DFT results

trigonal ZrPt4Se8Te2 in P3m1, No. 156 by rVV10 -> second-order elastic constant C33 40.72 GPa, second-order elastic constant C44 21.16 GPa, νH 0.261
Ti2SnC MAX phase by revPBE -> second-order elastic constant C33 245 GPa, second-order elastic constant C44 88.7 GPa, second-order elastic constant C66 86.3 GPa
rhombohedral RbKBaSrBr6 in R3, No. 146 by PBEsol -> second-order elastic constant C33 17.20 GPa, second-order elastic constant C44 6.42 GPa, νH 0.363, polycrystalline longitudinal sound velocity 2.619 km/s, S-wave velocity of the polycrystalline material 1.215 km/s, elastic Debye temperature θD 118.8 K
trigonal Rb2LiRhH6 (rubidium lithium rhodium hydride) in P-3m1, No. 164 by PBEsol -> second-order elastic constant C33 60.72 GPa, second-order elastic constant C44 4.50 GPa, νH 0.247
rhombohedral Sn3Si5Ge8 in R3m, No. 160 by PBEsol -> second-order elastic constant C33 141.8 GPa, second-order elastic constant C44 38.82 GPa, νH 0.242, empirically predicted hardness HV 6.246 GPa, polycrystalline longitudinal sound velocity 5.091 km/s, S-wave velocity of the polycrystalline material 2.971 km/s
tetragonal La4AsS7 in P-4m2, No. 115 by r2SCAN -> second-order elastic constant C33 144.3 GPa, second-order elastic constant C44 40.85 GPa, νH 0.283, polycrystalline longitudinal sound velocity 5.194 km/s, S-wave velocity of the polycrystalline material 2.857 km/s, elastic Debye temperature θD 333.3 K
tetragonal BiTeO in I4/mmm, No. 139 by PBEsol -> second-order elastic constant C33 100.5 GPa, second-order elastic constant C44 3.61 GPa, νH 0.404
tetragonal MgHg2ZnTe4 (magnesium mercury zinc telluride) in I-4, No. 82, in the CdHg2ZnTe4 lattice by PBEsol -> second-order elastic constant C33 54.13 GPa, second-order elastic constant C44 21.25 GPa, νH 0.334, polycrystalline longitudinal sound velocity 3.106 km/s, S-wave velocity of the polycrystalline material 1.552 km/s, elastic Debye temperature θD 162.2 K
tetragonal intermetallic BaSr3Zn2 in P4mm, No. 99 by HSE06 -> second-order elastic constant C33 26.10 GPa, second-order elastic constant C44 9.75 GPa, νH 0.207, polycrystalline longitudinal sound velocity 2.949 km/s, S-wave velocity of the polycrystalline material 1.793 km/s, elastic Debye temperature θD 172.0 K
tetragonal BaFe2C2 (barium iron carbide) in I4/mmm, No. 139 by PBEsol -> second-order elastic constant C33 178.2 GPa, second-order elastic constant C44 37.09 GPa, νH 0.272, polycrystalline longitudinal sound velocity 5.774 km/s, S-wave velocity of the polycrystalline material 3.231 km/s, elastic Debye temperature θD 450.2 K
tetragonal intermetallic BaAl4 in I4/mmm, No. 139 by PBEsol -> second-order elastic constant C33 115.8 GPa, second-order elastic constant C44 33.43 GPa, νH 0.244, polycrystalline longitudinal sound velocity 5.344 km/s, S-wave velocity of the polycrystalline material 3.110 km/s, elastic Debye temperature θD 361.7 K
chalcopyrite ZnSnP2 by vdW-DF-cx -> second-order elastic constant C33 108 GPa, second-order elastic constant C44 51.9 GPa, second-order elastic constant C66 51.9 GPa
rhombohedral HfCoSi (hafnium cobalt silicide) in R-3m, No. 166 by PBEsol -> second-order elastic constant C33 206.8 GPa, second-order elastic constant C44 94.38 GPa, νH 0.333, polycrystalline longitudinal sound velocity 5.055 km/s, S-wave velocity of the polycrystalline material 2.531 km/s, elastic Debye temperature θD 336.6 K
Ta2AlC MAX phase in P63/mmc, No. 194 by LDA -> second-order elastic constant C33 353 GPa, second-order elastic constant C44 166 GPa, second-order elastic constant C66 123 GPa
tetragonal RbInHf2O6 (rubidium indium hafnium oxide) in P4/mmm, No. 123 by PBEsol -> second-order elastic constant C33 382.9 GPa, second-order elastic constant C44 47.61 GPa, νH 0.275, polycrystalline longitudinal sound velocity 5.833 km/s, S-wave velocity of the polycrystalline material 3.249 km/s, elastic Debye temperature θD 438.4 K
NbFeNiSi2 in I-4m2 by PBEsol -> second-order elastic constant C33 363.2 GPa, second-order elastic constant C44 93.56 GPa, νH 0.295, polycrystalline longitudinal sound velocity 7.144 km/s, S-wave velocity of the polycrystalline material 3.855 km/s, elastic Debye temperature θD 549.9 K